DFT results

compound; space group; theory; result
BeH₃Li; Pnma, No. 62; r2SCAN; cell volume (Z = 4) 123.4 Å³
NiAs-type MgTe; -; M06-SX; "unit-cell volume 103.7 Å³; number of atoms in the cell 4; volume per atom 25.94 Å³"
Cs2RbKI4; Cmmm; r2SCAN; "unit-cell volume (16 atoms) 863.5 Å³; volume per atom 53.97 Å³"
Ta4Mo5; P-3m1; r2SCAN; "conventional cell volume 148.6 Å³; number of formula units Z 1; volume per atom 16.51 Å³"